Crystal	Symmetry	Functional	Result
FeSi-type RuGe	-	r2SCANh	unit-cell volume (8 atoms) 113.0 Å³
Au1 Pt1	R-3m, No. 166	PET-OMAD-S (machine-learned potential)	unit-cell volume (hexagonal axes, 6 atoms) 95.48 Å³
As4 Ge1 Sc2 Si3 Zr2	Fmm2, No. 42	r2SCAN	unit-cell volume 886.3 Å³; number of formula units Z 4
Sn3 Sr1	R-3m, No. 166	r2SCAN	unit-cell volume (hexagonal axes, Z = 12) 1426 Å³
Fe2P-type Pt2Ge	P-62m	r2SCAN	unit-cell volume (Z = 3) 139.3 Å³
C2 Nb6 Ni3 V3	Imm2, No. 44	r2SCAN	unit-cell volume 763.8 Å³; number of formula units Z 4
In5AuSb6	C222	PBEsol	unit-cell volume 805.8 Å³; number of atoms in the cell 24
Ge1 Pd1 Pt3 Si3	Pm, No. 6	PBE	unit-cell volume (8 atoms) 125.4 Å³
Ag1 P3 Si2	Imm2, No. 44	PET-OMat-S+D3(BJ) (machine-learned potential)	unit-cell volume (Z = 2) 228.1 Å³
Pd15 Se32 Ta1	P1, No. 1	r2SCAN	unit-cell volume 1014 Å³; number of atoms in the cell 48
Pb4 Pt1	Ccce, No. 68	PET-OMat-S (machine-learned potential)	unit-cell volume (20 atoms) 579.9 Å³
Ag2 Au1 Sn4	C2/m, No. 12	PBEsol	unit-cell volume (Z = 2) 318.5 Å³
Mn1 Pr1 Si2	Cmcm, No. 63	r2SCAN	unit-cell volume (16 atoms) 302.2 Å³
Au1 F6 Ga1 Si1	P1, No. 1	r2SCAN	unit-cell volume (Z = 8) 1123 Å³; volume per atom 15.60 Å³
CeNi2As2	P4/nmm	r2SCAN	unit-cell volume (Z = 2) 165.5 Å³
β-SnTe	-	BLYP	unit-cell volume (8 atoms) 287.0 Å³; volume per atom 35.88 Å³